Na5ReO6 in C2/m, conduction electrons | HSE06+SOC | Seebeck coefficient at 600 K (doping 1e+18 per cm³): -750 μV/K | Seebeck coefficient at 600 K (doping 1e+19 per cm³): -552 μV/K | Seebeck coefficient at 600 K (doping 1e+20 per cm³): -355 μV/K | Seebeck coefficient at 600 K (doping 1e+21 per cm³): -164 μV/K
ZnIn2Te2S2 in P1, conduction electrons | HSE06+SOC | Seebeck coefficient at 600 K (doping 1e+18 per cm³): -366 μV/K | Seebeck coefficient at 600 K (doping 1e+19 per cm³): -181 μV/K | Seebeck coefficient at 600 K (doping 1e+20 per cm³): -81 μV/K